Calculated properties

KUI2Br8 (P-1, triclinic) was studied in r2SCAN+rVV10, where its effective mass of holes at 9° to the ab-plane normal equals 5.5 m₀ and its hole mass 21° off [110] equals 8.8 m₀.
Within r²SCAN, Na2HgZnBr6 (R32, rhombohedral) is found to have a r2SCAN band gap without spin-orbit coupling of 2.91 eV.
Within HSE, a zinc–vacancy defect pair (Zn_Ga–V_P) in zinc-blende GaP is found to have a charge-state transition level (2+/0) referenced to the VBM of 0.46 eV, a charge-state transition level (2+/0) under the CBM of 1.78 eV, a charge-state transition level (0/−) referenced to the VBM of 1.53 eV, a charge-state transition level (0/−) under the CBM of 0.70 eV, a charge-state transition level (−/2−) referenced to the VBM of 1.70 eV and a charge-state transition level (−/2−) under the CBM of 0.54 eV.
Sc3Ag2In (P4/mmm) was studied in GGA-PBEsol (remark: without LO-TO splitting), where its ω_max(Γ) equals 217 1/cm.
Within r²SCAN, Cd3BeO4 (Pmn2_1, orthorhombic) is found to have a spontaneous polarization of 79.1 μC/cm², an upper bound on the polarization switching barrier of 127 meV per atom, a polar double-well depth (upper bound) of 127 meV per atom, an upper bound on the theoretical polarization switching field of 31.0 MV/cm and an E_nonpolar − E_polar of 127 meV per atom.
Within r2SCAN+rVV10, Zr2Te (C2/m, monoclinic) is found to have a ⟨ε_2^inter⟩ (800–2500 nm) of 29.
Ce6WO12 (R-3, rhombohedral) was studied in r2SCAN+U, where its net magnetic moment μ equals 0.32 μB per atom.
amorphous In28.1Hf9.9O62 was studied in r2SCAN+rVV10 (remark: a learned potential made the glass), where its c_v (harmonic, 500 K) equals 0.379 kJ/(kg K) and its c_v (harmonic, 600 K) equals 0.390 kJ/(kg K).
Within r2SCAN + spin-orbit coupling, conduction electrons in DyCuPb (P6_3mc, hexagonal) (remark: The undoped crystal's own electrons and holes change the coefficient by 10 μV/K or more up to 10²¹ per cm³ at 300 K, up to 10²¹ at 600 K and up to 10²¹ at 900 K, and the second set's often at heavier doping and lower temperature too. Those values hang on the overlap, and on giving electrons and holes the same relaxation time. r2SCAN can close a real gap. In the DFT code and without spin-orbit coupling, HSE06 gives these bands no gap) is found to have a maximum PF/τ at 300 K of 2.1 ×10¹⁰ W/(m K² s), a maximum PF/τ at 600 K of 8.3 ×10¹⁰ W/(m K² s) and a maximum PF/τ at 900 K of 16 ×10¹⁰ W/(m K² s).
Within r²SCAN, Eu2(CN2)F2 (P-3m1, trigonal) is found to have a zz component of the Eu electric-field-gradient tensor in its principal axis system of 7.55 ×10²¹ V/m², an asymmetry parameter η of the Eu EFG tensor of 0.00, a magnitude of C_Q(Eu) of 165 MHz, a highest-frequency Eu NQR line of 49.5 MHz, a zz component of the C electric-field-gradient tensor in its principal axis system of -4.06 ×10²¹ V/m² and an asymmetry parameter η of the C EFG tensor of 0.00.
Interstitial potassium in β-K2CO3 (C2/c, monoclinic) was studied in DD-RSH-CAM (remark: further charges may be stable), where its charge-state transition level (+/0) referenced to the VBM equals 7.57 eV and its charge-state transition level (+/0) under the CBM equals 1.42 eV.
RbK4AgAs2 (R-3m, rhombohedral) was studied in HSE (remark: doubtful), where its m_h* (harmonic average over directions) equals 0.961 m₀.
AgBiF5 (C2/c, monoclinic) was studied in HSE, where its calculated energy band gap equals 2.17 eV.
Within r²SCAN, In8IrO8 (Fm-3m, cubic) is found to have an abs. cross section per particle volume (small sphere in water, 400–700 nm) of 6.5 μm²/μm³ and an abs. cross section per particle volume (small sphere in water, 700–1350 nm) of 6.2 μm²/μm³.
Within r²SCAN, ilmenite-type CuVO3 (R-3, rhombohedral) is found to have a volume V at T = 300 K of 10.03 A^3/atom, a density at 300 K of 5.38 g/cc and a static-lattice bulk modulus of 163 GPa.
monolayer PdSe2 on NbN(100) was studied in r2SCAN+rVV10 with HSE06 band edges (remark: the sheet didn't stay whole; this method failed a lab check: a barrier's change between two contacts, against spectra), where its Schottky barrier height for electrons equals 0.766 eV and its Schottky barrier height for holes equals 1.479 eV.
amorphous Si28.3B10.1Zr2O26.8N32.7 was studied in r²SCAN (remark: a learned potential made the glass), where its total dielectric constant (electronic + ionic) equals 6.557.
UCuAsN (P4/nmm, tetragonal) was studied in r²SCAN, where its imaginary part of the dielectric constant due to interband transitions at 0.5 eV equals 35, its imaginary part of the dielectric constant due to interband transitions at 0.75 eV equals 21, its imaginary part of the dielectric constant due to interband transitions at 1 eV equals 18, its imaginary part of the dielectric constant due to interband transitions at 1.25 eV equals 18, its imaginary part of the dielectric constant due to interband transitions at 1.5 eV equals 22 and its imaginary part of the dielectric constant due to interband transitions at 2 eV equals 24.
a-SiO2 with an Os metal gate was studied in r²SCAN (remark: a learned potential made the glass), where its effective workfunction Φ_eff equals 4.63 eV, its Φ_m of the separated electrode equals 4.88 eV and its unrelaxed work of separation equals 0.845 J/m².
MgRh2Zn3 (P2_1/m, monoclinic) was studied in r²SCAN, where its bulk elastic modulus equals 137 GPa.
Within r²SCAN, Ba4MgAg3 (Pmm2, orthorhombic) is found to have a mass per unit volume of 4.82 g/cc, an energy above the convex hull of competing phases of 27 meV per atom and a Fermi-level density of states of 0.74 per eV per atom.
Within rev-vdW-DF2, a neutral vacancy on the palladium sublattice (site 3 of 4) in Sr3YPd8 (Cm, monoclinic) (36-atom host supercell, chemical potentials taken from the elemental phases) (remark: doubtful: it includes the strain energy of another functional's geometry) is found to have a defect formation enthalpy ΔH_f of 1.91 eV.
Measurements on CaCO3 (R-3c) find a Debye temperature of 495 K (298 K, from elastic constants, sound velocities). Measurements on CaCO3 (calcite, R-3c) find a longitudinal speed of sound of 6.34 km/s and a transverse speed of sound of 3.36 km/s. vaterite CaCO3 (C2/c, monoclinic) was studied in r²SCAN, where its B/G equals 2.81, its longitudinal wave speed c_L equals 6.31 km s⁻¹, its shear wave velocity equals 3.10 km s⁻¹, its mean sound speed equals 3.48 km s⁻¹, its θ_Debye equals 446 K and its κ_min equals 1.3 W/m-K.
CsK3Ag2P2 (Pm, monoclinic) was studied in r2SCAN+rVV10, where its energy above the convex hull equals 19 meV per atom, its E_coh per atom equals 2.54 eV/atom and its mass per unit volume equals 3.75 g/cc.
Within r²SCAN, FeCo2 (P-3m1) is found to have a volume per atom of 11.2 A^3/atom.
Within r²SCAN, HfNi2B4 (Immm) is found to have a net magnetic moment μ of 0.05 μB per atom.
Within r²SCAN, TaNbSn4 (I4/mcm, tetragonal) is found to have a local magnetic moment on Ta of 0.30 μB and a local magnetic moment on Nb of -0.11 μB.
In the lab, InSb (zincblende, F-43m) shows a band gap of 0.18 eV (298 K). Within HSE, InSb-IV (Cmcm, orthorhombic) is found to have a calculated energy band gap of 0.00 eV.
KLa2NbO6 (C2/m, monoclinic) (-2% equibiaxial strain in (001)) was studied in r²SCAN, where its softest optical mode frequency at q = 0 (negative if unstable) equals 99.43 1/cm.
Within r²SCAN, iron on the nickel site in MnRh4NiGa2 (P4/mmm, tetragonal) (1-in-4 replacement) is found to have a DOS near E_F (about ±0.4 eV) of 0.390 states/eV per atom, a spin polarization near E_F of -23.82 %, a total spin moment m_s of the cell of 29.73 μB and a largest local spin magnetic moment μ_spin of 3.946 μB.
TaPd8Zn2 (C2/m) was studied in r²SCAN, where its unscreened plasma energy of the conduction electrons equals 3.38 eV, its minimum unscreened plasma energy over polarizations equals 2.94 eV, its quasi-static Q_LSPR (−ε_1/ε_2) at 633 nm equals 0.01, its solar absorptance at zero transmittance equals 37 %, its visible light transmission (VLT) through a 10 nm film equals 15 % and its hyperbolic bandwidth equals 0.00 eV.
MnH2CPO6 (C2/m, monoclinic) was studied in r2SCAN+U, where its 11 component of the elastic stiffness tensor in Voigt notation equals 75.4 GPa, its 12 component of the elastic stiffness tensor in Voigt notation equals 41.2 GPa, its 13 component of the elastic stiffness tensor in Voigt notation equals 40.8 GPa, its 22 component of the elastic stiffness tensor in Voigt notation equals 101 GPa, its 23 component of the elastic stiffness tensor in Voigt notation equals 54.2 GPa and its 33 component of the elastic stiffness tensor in Voigt notation equals 113 GPa.